Computed values

Formula  Space group  System  Functional  Remark  Result
monoclinic ULi₂Na₃O₆  C2/m  -  r2SCAN meta-GGA  -  theoretical whole band gap of the insulating spin 2.55 eV
tetragonal CdCsBr₂F  P4/mmm  -  HSE06 hybrid DFT  -  theoretical band gap 2.84 eV
monoclinic CdNaKO₂  C2/m  -  r2SCAN meta-GGA  -  hole mass (along b) 1.0 m_e; hole mass (at 17° from [101]) 14 m_e
tetragonal AgThPO  P4/nmm  -  r²SCAN with spin–orbit coupling  The undoped crystal's own electrons and holes change the coefficient by 10 μV/K or more up to 10¹⁸ per cm³ at 300 K, up to 10¹⁹ at 600 K and up to 10¹⁹ at 900 K, and the second set's often at heavier doping and lower temperature too. Those values hang on the gap, and on giving electrons and holes the same relaxation time. r2SCAN usually makes a gap too narrow. HSE06 gives these bands a gap of 0.30 eV  undoped conductivity over relaxation time (a, 300 K) 0.19 ×10¹⁸ per Ω m s; undoped conductivity over relaxation time (a, 600 K) 1.1 ×10¹⁸ per Ω m s; undoped conductivity over relaxation time (a, 900 K) 2.7 ×10¹⁸ per Ω m s; undoped conductivity over relaxation time (c, 300 K) 0.046 ×10¹⁸ per Ω m s; undoped conductivity over relaxation time (c, 600 K) 0.29 ×10¹⁸ per Ω m s; undoped conductivity over relaxation time (c, 900 K) 0.67 ×10¹⁸ per Ω m s
Pb2SSe  P-4m2  -  HSE06 hybrid DFT  doubtful  mean electron mass 0.48 m_e
monoclinic ZrO2  P21/c  C on O's site next to Ta on Zr's site  HSE06 hybrid DFT  -  transition level above valence band (+5/-1) 2.69 eV; transition level below conduction band (+5/-1) 2.51 eV
hexagonal PbZnCa  P6₃mc  -  HSE06 hybrid DFT  -  theoretical band gap 0.00 eV
Li6Pb2O7  P-1  -  r2SCAN meta-GGA  -  highest phonon frequency 705 cm-1; highest longitudinal phonon frequency at gamma 704 cm-1; mean phonon frequency 344 cm-1; Debye temperature of the mean phonon frequency 661 K; widest phonon gap 0 cm-1; zero point energy 64.1 meV/atom
triclinic HgAg₂Br₂I₂  P1  biaxially strained by +1.5% in the (010) plane, cell otherwise fixed  DFT (PBEsol)  doubtful  mean electronic relative permittivity 5.334; long-wavelength refractive index (mean over directions) 2.310
trigonal AlGa₇S₈  P3m1  -  r²SCAN+D3(BJ)  -  mean electron mass 0.67 m_e
a-BaO/SiGe₃  -  -  dielectric-dependent PBE0  a learned potential made the glass; this method failed its lab check  theoretical insulator gap 3.696 eV
film of KLaS₂(10-14) (R-3m) on As₂Te₃(001) (C2/m)  -  -  r²SCAN+rVV10  -  work of separation 0.338 J/m²; shortest distance across 2.37 Å; interface dipole -0.712 eV